Calculated properties

Within r2SCAN meta-GGA, ordered Ta1.5Nb0.5Rh2In [Amm2] is found to have an average distance from Nb to its 14 nearest neighbors of 2.960 Å.